First-principles data

Within r2SCAN meta-GGA, ZrCoIn5 (P4/mmm, tetragonal) is found to have a unit cell volume of 145.7 Å³, a number of atoms in the cell of 7 and a volume per atom of 20.81 Å³.
ordered RbBr0.5I0.5 (P4/mmm, tetragonal) was studied in DFT (PBE), where its unit cell volume equals 164.4 Å³ and its number of atoms in the cell equals 4.
CsCl-type LaAg was studied in WC, where its unit cell volume (Z = 1) equals 52.98 Å³.
Within r2SCAN+rVV10, Th3N3Te2 (I4/mmm) is found to have a unit cell volume of 734.1 Å³, a number of atoms in the cell of 32 and a volume per atom of 22.94 Å³.